First-principles data

Task: estimate the r2SCAN+U result for KMnH2BP2O9 (space group P21/c).
Answer: size of the Mn NMR quadrupolar coupling C<sub>Q</sub> 11.2 MHz, highest ν<sub>NQR</sub>(Mn) 3.08 MHz, V<sub>zz</sub> at the B nucleus 0.30 ×10²¹ V/m², η of the EFG at B 0.97, size of the B NMR quadrupolar coupling C<sub>Q</sub> 0.292 MHz and highest ν<sub>NQR</sub>(B) 0.167 MHz

Q: What does r2SCAN give for ZrVCo<sub>2</sub> (space group Pnma)?
A: The distance between the nearest vanadium and cobalt atoms is 2.25 Å and the distance between the nearest zirconium and cobalt atoms is 2.57 Å.

Task: estimate the r2SCAN result for YCuZrS4 (space group Imma).
Answer: elastic constant C<sub>44</sub> 39.8 GPa, elastic constant C<sub>55</sub> 42.4 GPa and elastic constant C<sub>66</sub> 27.6 GPa

Q: What does r2SCAN with the coupling to phonons give for MoZn<sub>7</sub> (space group Fm-3m)?
A: The Sommerfeld constant γ from r2SCAN is 6.55 mJ/(mol K²).

Q: What does r2SCAN give for NdPd2As2 (space group I4/mmm)?
A: The V<sub>zz</sub> at the As nucleus is 14.8 ×10²¹ V/m², the η of the EFG at As is 0.00, the size of the As NMR quadrupolar coupling C<sub>Q</sub> is 111 MHz and the highest ν<sub>NQR</sub>(As) is 55.7 MHz.

Q: What does r2SCAN+rVV10 give for CsCuCm<sub>2</sub>S<sub>4</sub> (space group Cmcm)?
A: The Cs 5p orbital occupancy per atom is 6.0, the mean energy of the filled cesium 5p states measured from the valence band edge is -8.06 eV, the Cu 3d orbital occupancy per atom is 9.7, the mean energy of the filled copper 3d states measured from the valence band edge is -1.75 eV, the Cm 6d orbital occupancy per atom is 1.9 and the Cm 5f orbital occupancy per atom is 7.1.

Q: What does r2SCAN + spin-orbit coupling give for KInTe<sub>2</sub> (space group I4/mcm) (remark: The undoped crystal's own electrons and holes change the coefficient by 10 μV/K or more up to 10¹⁸ per cm³ at 900 K, and the second set's often at heavier doping and lower temperature too. Those values hang on the gap, and on giving electrons and holes the same relaxation time. r2SCAN usually makes a gap too narrow. HSE06 gives these bands a gap of 1.58 eV)?
A: The intrinsic Seebeck coefficient at 900 K is -392 μV K⁻¹.

Q: What does r2SCAN give for IrZn<sub>2</sub>Si (space group P6<sub>3</sub>/mmc)?
A: The elastic constant C<sub>11</sub> is 313 GPa, the elastic constant C<sub>12</sub> is 189 GPa, the elastic constant C<sub>13</sub> is 63.5 GPa, the elastic constant C<sub>33</sub> is 275 GPa and the elastic constant C<sub>44</sub> is 57.2 GPa.

Q: What does r2SCAN+rVV10 give for the (10-12) surface of MgZnSe2 (space group P3m1) (ending in half a plane of Mg over Se, from the bulk band edges)?
A: The VBM depth below vacuum is 6.5 eV.

Q: What does r2SCAN give for La<sub>2</sub>AuAl<sub>7</sub> (space group P-4m2)?
A: The spectral width of the hyperbolic regime is 0.00 eV and the mean imaginary dielectric constant ε₂ due to interband transitions at wavelengths of 800 to 2500 nm is 49.

Q: What does r2SCAN+rVV10 give for BiAsO<sub>3</sub> (space group P2<sub>1</sub>/m)?
A: The B<sub>0</sub> is 35 GPa.

Task: estimate the r2SCAN+rVV10 result for the (0 1 0) face of ethylenediammonium tetrachlorocadmate (C<sub>2</sub>H<sub>10</sub>CdCl<sub>4</sub>N<sub>2</sub>) (space group P2<sub>1</sub>/c) (outermost layer HCl, subsurface H, from the bulk band edges).
Answer: surface electron affinity (EA) 3.1 eV

Q: What does r2SCAN give for GaAl<sub>2</sub>BP<sub>4</sub> (space group Amm2)?
A: The frequency of the lowest Γ-point optical mode (negative values denote imaginary frequencies) is 90.77 cm⁻¹, the directionally averaged lattice thermal conductivity κ<sub>L</sub> at room temperature is 32.45 W/m-K and the orientation-averaged phonon thermal conductivity at room temperature for isotopically pure material is 33.42 W/m-K.

Q: What does r2SCAN give for Na<sub>2</sub>BeGeO<sub>4</sub> (space group P2<sub>1</sub>/c)?
A: The Na root mean square displacement (1D RMSD) at 298 K is 0.111 Å, the Be root mean square displacement (1D RMSD) at 298 K is 0.079 Å, the Ge root mean square displacement (1D RMSD) at 298 K is 0.067 Å and the O root mean square displacement (1D RMSD) at 298 K is 0.088 Å.

Q: What does r2SCAN give for Tl<sub>2</sub>MoSe<sub>4</sub> (space group C2)?
A: The V/N is 27 A^3/atom.

Task: estimate the r2SCAN+rVV10 result for K<sub>3</sub>CuS<sub>2</sub> (space group R-3c).
Answer: rigidity modulus 9 GPa and modulus of elasticity 25 GPa

Task: estimate the r2SCAN+rVV10 result for ZrTe<sub>4</sub> (space group P4/mcc).
Answer: phonon free energy at 50 K 20 meV atom⁻¹, phonon free energy at 100 K 14 meV atom⁻¹, phonon free energy at 200 K -13 meV atom⁻¹, phonon free energy at 298 K -52 meV atom⁻¹, phonon free energy at 600 K -214 meV atom⁻¹ and phonon free energy at 1000 K -490 meV atom⁻¹

Q: What does DD-RSH-CAM give for Fe on Er's site in NaErS2 (space group R-3m) (remark: 4f levels left out)?
A: The charge-state transition level (+/0) referenced to the VBM is 0.04 eV, the charge-state transition level (+/0) under the CBM is 3.89 eV, the charge-state transition level (0/-) referenced to the VBM is 1.84 eV and the charge-state transition level (0/-) under the CBM is 2.09 eV.

Task: estimate the r2SCAN result for Zn3CdSSeTe2 (space group Cm).
Answer: frequency of the lowest Γ-point optical mode (negative values denote imaginary frequencies) 55.83 cm⁻¹

Q: What does r2SCAN+rVV10 give for C<sub>12</sub>H<sub>16</sub>CaN<sub>12</sub>O<sub>16</sub>Rb<sub>2</sub> (space group C2/m)?
A: The electron effective mass m<sub>n</sub>* (density of states) is 4.7 mₑ, the electron effective density of states (Nc) at room temperature is 2.6e+20 cm^-3, the CB1–CB2 separation is 0.02 eV, the valence-band hole effective mass is 23 mₑ, the hole DOS effective mass is 18 mₑ and the valence band effective density of states N<sub>v</sub> at room temperature is 1.9e+21 cm^-3.

Q: What does r2SCAN give for CaScSi<sub>2</sub> (space group Amm2)?
A: The rigidity modulus is 54.0 GPa, the modulus of elasticity is 131 GPa, the Poisson's ratio ν is 0.21, the ρ is 2.84 g cm⁻³, the bulk modulus is 74.4 GPa and the universal anisotropy index A^U is 0.30.

Task: estimate the r2SCAN result for Ni<sub>7</sub>Ge (space group P-6m2).
Answer: B<sub>0</sub> 208 GPa

Task: estimate the r2SCAN result for Sr<sub>4</sub>ZrTi<sub>3</sub>O<sub>12</sub> (space group P4/mmm).
Answer: V<sub>zz</sub> at the Zr nucleus 15.7 ×10²¹ V/m², η of the EFG at Zr 0.00, size of the Zr NMR quadrupolar coupling C<sub>Q</sub> 67.0 MHz and highest ν<sub>NQR</sub>(Zr) 20.1 MHz

Task: estimate the r2SCAN+U+rVV10 result for RbCrSnCl6 (space group P312).
Answer: distance between the nearest chromium and chlorine atoms 2.37 Å, distance between the nearest tin and chlorine atoms 2.83 Å and distance between the nearest rubidium and chlorine atoms 3.23 Å

Task: estimate the r2SCAN result for the (0 1 0) face of calcium magnesium disilicate (CaMgSi<sub>2</sub>O<sub>6</sub>) (space group C2/c) (outermost layer Mg, subsurface 2 O).
Answer: energy of occupied surface states above the valence band maximum 0.72 eV and mean of the two principal surface stresses (tension positive) 0.8 N/m

Task: estimate the r2SCAN result for the Co<sub>Y</sub> defect in non-crystalline Y<sub>40</sub>O<sub>60</sub> (site-averaged, E<sub>F</sub> at VBM, μ from fcc Co and hcp Y) (remark: the same calculation in HSE06 failed its lab check; a learned potential made the glass).
Answer: formation energy of the defect with charge +1 6.23 eV, formation energy of the defect with charge 0 6.72 eV, formation energy of the defect with charge -1 8.20 eV and formation energy of the defect with charge -2 11.32 eV

Task: estimate the r2SCAN result for Ca9In4H (space group I4/m).
Answer: abs. cross section per particle volume (small sphere in water, 400–700 nm) 31 μm²/μm³ and abs. cross section per particle volume (small sphere in water, 700–1350 nm) 5.9 μm²/μm³

Q: What does r2SCAN shifted to the HSE06 gap give for K2La2Ti3O10 (space group I4/mmm)?
A: The ordinary-ray index of refraction at a wavelength of 589 nm is 2.14 and the index of refraction along c at a wavelength of 589 nm is 2.19.

Task: estimate the r2SCAN result for CaLaY<sub>2</sub>In<sub>4</sub> (space group R-3m).
Answer: abs. cross section per particle volume (small sphere in water, 400–700 nm) 16 μm²/μm³ and abs. cross section per particle volume (small sphere in water, 700–1350 nm) 4.6 μm²/μm³

Q: What does r2SCAN+U give for Na<sub>2</sub>CaCoF<sub>6</sub> (space group P2<sub>1</sub>/c)?
A: The net magnetization is 0.27 T.

Task: estimate the PBEsol result for SnGe<sub>4</sub>Se<sub>4</sub>Te (space group R3m).
Answer: frequency of the lowest Γ-point optical mode (negative values denote imaginary frequencies) 40.89 cm⁻¹

Q: What does r2SCAN+rVV10 give for C<sub>7</sub>H<sub>16</sub>N<sub>2</sub>O<sub>4</sub> (space group P2<sub>1</sub>)?
A: The average Bader volume of C is 7.1 Å3, the average Bader volume of H is 5.1 Å3, the average Bader volume of O is 17.5 Å3 and the average Bader volume of N is 12.9 Å3.